First-principles data

Sr4As2Te (space group Fd-3m), at 300 K by r²SCAN+rVV10 → phonon frequency at 50% of cumulative κ$_{lat}$ (grain size 100 nm) 46 cm-1, phonon frequency at 90% of cumulative κ$_{lat}$ (grain size 100 nm) 99 cm-1
Hf3Zr3C4N2 (space group P-3m1), B substituting for N, 1 in 6 by DFT-r2SCAN → ΔE$_{sub}$ 2.95 eV
Pt$_{2}$ScLuSb$_{2}$ (space group P$\bar{4}$m2) by DFT-r2SCAN → compression modulus 119 GPa
aluminum arsenide (110) with a cobalt(II,III) oxide (110) overlayer by r²SCAN+rVV10 → work of separation W$_{sep}$ 1.85 J/m^2, shortest interfacial contact distance 1.78 angstrom, interfacial dipole energy -0.46 eV